Computed values

| formula | space group | case | lab value | theory | remark | result |
|---|---|---|---|---|---|---|
| tetragonal BiOBr | - | at T = 300 K | - | r²SCAN+rVV10 | - | frequency ω at which the normalized cumulative κL of 100 nm grains reaches 50% 57 cm^-1; frequency ω at which the normalized cumulative κL of 100 nm grains reaches 90% 304 cm^-1 |
| zincblende ZnO | - | - | ZnO (wurtzite, P63mc): electronic permittivity = 3.75, refractive index = 2.029 (one of two listed values) | DFT-r2SCAN | doubtful: two programs disagree under PBEsol | direction-averaged optical dielectric constant 4.507; long-wavelength refractive index n∞ averaged over polarisation directions 2.123 |
| RbCuCl3 | C2/c | (001) face, outermost layer Cl, subsurface Cu and, on the other side, outermost layer Rb, subsurface Cl | - | DFT-r2SCAN | - | average surface energy 0.23 J/m2; average isotropic surface stress (positive = tensile) 0.2 N/m |
| DyMn2Ge2 | I4/mmm | - | - | DFT-r2SCAN | 4f moments left out | logarithmic volume derivative of the magnetic moment 0.71; K 86.2 GPa |